{"compound": "NaMgAs", "space_group": "#129", "method": "HISS", "calculated E_g (HISS) [eV]": 2.16, "calculated excess of the smallest direct bandgap over the fundamental bandgap at the HISS level [eV]": 0.00}